DFT results

crystal; space group; method; result
ordered In0.5Al0.5Zr3; P4/mmm; PET-OMat-S (machine-learned potential); "unit cell volume 173.4 Å³; number of atoms in the cell 8; volume per atom 21.68 Å³"
LuMn6GaSi5; P4mm; r2SCAN meta-GGA; volume of the conventional unit cell (Z = 1) 176.0 Å³
InGaPSb; R3m; DFT (PBEsol); "unit cell volume (hexagonal axes) 647.7 Å³; number of formula units Z 6; volume per atom 26.99 Å³"
TaNb2Si6; C222; PET-OMat-S (machine-learned potential); "volume of the unit cell 265.7 Å³; number of formula units Z 2; volume per atom 14.76 Å³"
CaCuP; P6_3/mmc; r2SCAN meta-GGA; unit cell volume (Z = 2) 109.8 Å³
Ag2SnSeSTe; Cc; SOGGA; "conventional cell volume 647.8 Å³; number of formula units Z 4"
HfWSi; P3m1; DFT (PBEsol); conventional cell volume (3 atoms) 52.16 Å³
Rb2LiAuH6; I4/mmm; DFT (PBEsol); "cell volume (Z = 2) 305.5 Å³; volume per atom 15.28 Å³"
Sr2Pd2Si3Ge3; C2; PET-MAD-S 1.6 (machine-learned potential); "volume of the unit cell 390.8 Å³; number of formula units Z 2; volume per atom 19.54 Å³"
ScKS2; R-3m; DFT-LDA; "unit-cell volume (hexagonal axes) 258.0 Å³; number of atoms in the cell 12"
Y2Ir4ZnSn3; P-4m2; r2SCAN meta-GGA; unit cell volume (Z = 1) 201.9 Å³
LiPdAl2; Fm-3m; r2SCAN meta-GGA; unit-cell volume (16 atoms) 222.9 Å³